Simulation summary

formula  space group  case  theory  remark  result  observed
cubic BaTiO3  Pm-3m  -0.8% biaxial strain in the (001) plane  GW (G₀W₀@PBE)  -  calculated min. direct gap 3.181 eV  unstrained BaTiO3 (Pm-3m): band gap 3.41 eV (thermal gap from high-temperature equilibrium conductivity (above 600 C), conductivity minimum vs PO2)
MnCa₂Ge₂  C2/m  -  r2SCAN  -  Mn 3d orbital occupancy per atom 5.5; barycentre of the filled part of the Mn 3d band referenced to the Fermi energy -3.55 eV; Ge 4s orbital occupancy per atom 1.6; barycentre of the filled part of the Ge 4s band referenced to the Fermi energy -8.70 eV; Ge 4p orbital occupancy per atom 3.8; barycentre of the filled part of the Ge 4p band referenced to the Fermi energy -2.49 eV  -
SnAgHo  P6₃mc  hole-type charge carriers  r²SCAN + spin-orbit coupling  The undoped crystal's own electrons and holes change the coefficient by 10 μV/K or more up to 10²⁰ per cm³ at 300 K, up to 10²⁰ at 600 K and up to 10²¹ at 900 K, and the second set's often at heavier doping and lower temperature too. Those values, of which some even have their sign reversed, hang on the overlap, and on giving electrons and holes the same relaxation time. r2SCAN can close a real gap. In the DFT code and without spin-orbit coupling, HSE06 gives these bands no gap  thermoelectric power (TEP) at 900 K with doping of 1e+18 per cubic centimetre -31 uV/K; thermoelectric power (TEP) at 900 K with doping of 1e+19 per cubic centimetre -30 uV/K; thermoelectric power (TEP) at 900 K with doping of 1e+20 per cubic centimetre -29 uV/K; thermoelectric power (TEP) at 900 K with doping of 1e+21 per cubic centimetre 18 uV/K  -
(010) GeS₂O₆ surface  P2₁/c  outermost layer O, subsurface O, S, O and Ge, from the bulk band edges  r2SCAN  -  surface electron affinity χ 5.93 eV  -
AgLiSO₄  I4̄  -  r2SCAN  -  electron eff. mass (ab plane) 0.64 m_0; effective electron mass in the c direction 0.62 m_0  -
BiTiNbO6  P1  -  r2SCAN  -  bulk modulus B_0 118 GPa  -
ZnAgPdCa  R3m  -  HSE06  -  D(E) averaged from about 0.2 eV below to about 0.2 eV above E_F 0.317 states/eV per atom; average v_F 10.35 10⁵ m/s  -
Ga₃AgLa₂  Fmmm  -  r2SCAN  metallic, and in good metals electrons carry most of the heat  Pugh's ratio B/G 2.00; longitudinal elastic wave velocity (v_l) 4.10 km s⁻¹; transverse elastic wave velocity v_t 2.24 km s⁻¹; average sound speed v_avg 2.50 km s⁻¹; Debye temperature T_D 257 K; minimal lattice thermal conductivity (k_min) 0.57 W/m·K  -
(100) ZrAs surface  Fm3̄m  outermost layer ZrAs, subsurface ZrAs  r2SCAN  -  outward displacement of the outermost Zr atoms relative to the slab centre -0.21 Å; outward displacement of the outermost As atoms relative to the slab centre 0.18 Å  -
BaPdAuBi2  P21/m  -  r²SCAN+rVV10  -  average imaginary part of the interband relative permittivity (800–2500 nm) 28  -
AlPt₇Sr₂As₃  I4̄m2  -  r2SCAN  -  V/N 18.6 Å³ per atom  -
Al₂Mg₃Sc₂  Cmmm  -  r2SCAN  elastically unstable  ρ_calc 2.44 g/cc  -
1L-MoSSe (S side down) contacted by PtTe  -  -  r²SCAN+rVV10  -  work per unit area to rigidly separate the interface 0.343 J/m^2; interlayer distance 3.334 Å; work function Φ of the contact 4.775 eV; change in vacuum level upon adsorption of the 2D material -0.504 eV  -
Zr₃SiO₈  I4̄2m  -  r2SCAN  -  static relative permittivity 21.1  -
MgZnSe2  I-42d  electrons  r²SCAN + spin-orbit coupling  -  thermoelectric power (TEP) at 900 K with doping of 1e+18 per cubic centimetre -420 uV/K; thermoelectric power (TEP) at 900 K with doping of 1e+19 per cubic centimetre -229 uV/K; thermoelectric power (TEP) at 900 K with doping of 1e+20 per cubic centimetre -82 uV/K  -
RhPuH₅  Immm  -  r2SCAN  -  V/N 9.0 Å³ per atom  -
MnTi₅Sb₂  I4/mcm  -  r2SCAN  -  C11 215 GPa; C12 78.9 GPa; C13 59.6 GPa; C33 192 GPa; C44 47.7 GPa; C66 91.1 GPa  -
BeCa3O4  I-42m  -  MACE-MPA-0 (machine-learned potential)  doubtful: it relaxed to a cell whose proportions differ from the given one's by over 8%  ΔE_f -2.74 eV per atom  -
Pd₉HfSb₂  P4/mmm  -  r2SCAN  -  450 nm reflectance 56 %; 550 nm reflectance 61 %; 633 nm reflectance 58 %; 650 nm reflectance 57 %  -
C14 YMg2  P63/mmc  (10-11) surface, ending in half a plane of Mg over 2 Mg  r2SCAN  -  surface energy 1.01 J/m^2  -
AlFeSr₂O₆  P4/mmm  temperature: 300 K  r²SCAN+U  -  frequency at 50% cumulative lattice thermal conductivity for 100 nm grains 122 1/cm; frequency at 90% cumulative lattice thermal conductivity for 100 nm grains 375 1/cm  -
CoW₂B₂  Immm  -  PBEsol + spin-orbit coupling  -  dimensionless electron–phonon coupling (EPC) strength λ 0.31; Σλ_ν/λ for the three lowest phonon branches (ν = 1–3) 23 %; superconducting transition temperature 0.00 K; T_c (anisotropic) 0.10 K; phonon-enhanced Sommerfeld coefficient 8.0 mJ/(K² mol of formula units); D(E_F) including both spins 0.52 per eV per atom  -
AlGaN₂(100) [wurtzite (11-20)]/c-BN(110)  -  -  r²SCAN+rVV10 with HSE06 band edges  -  band offset VBM(film) − VBM(substrate) 0.27 eV; band offset CBM(film) − CBM(substrate) -1.13 eV  -
Cu₃IrTi₄  P4mm  -  r2SCAN  without LO-TO splitting  highest-frequency Γ mode without LO–TO splitting 305 1/cm  -
MgRb₂SiTe₂Se₂  Fmm2  -  QSGW  -  calculated bandgap 3.90 eV  -
Pr2Re3Si5  P4/mnc  -  r2SCAN  -  C11 304 GPa; C12 112 GPa; C13 117 GPa; C33 192 GPa; C44 93.4 GPa; C66 116 GPa  -
Ta₅Se₂  I4/mmm  -  rev-vdW-DF2  -  monolayer ionization potential 4.06 eV; vacuum potential step across an isolated monolayer 0.00 eV; calculated ΔE_g (free-standing 1L − bulk) 0.00 eV; net sheet magnetisation of a free-standing layer 0 μB per nm²  -
Sb2AgTe4  P3m1  -  MACE-MPA-0 (machine-learned potential)  doubtful: it includes the strain energy of another functional's geometry  ΔE_f 0.02 eV per atom  -
Ga₂InSb₃  Cc  -  perturbation theory (r²SCAN)  -  ε_∞ (AMSET input) 15.7  -
ZrMnSi2  Immm  (011) surface, ending in half a plane of Si over Mn  r2SCAN  -  work function 4.32 eV  -
WCl₆  P3̄m1  -  r²SCAN+rVV10 and r²SCAN  -  frequency of the strongest IR mode 341 1/cm; intensity of the strongest IR band 874 km/mol; total infrared absorption intensity 1765 km/mol; ω_LO,max 407 1/cm  -
B₄N₃P  Cm  -  r2SCAN  -  cell parameter a 9.090 Å; cell parameter along the b axis 2.729 Å; c-axis length 4.779 Å; ρ_calc 3.310 g/cc; avg. NN distance r_NN 1.623 Å; ∠(a, c) of the conventional cell 100.3 °  -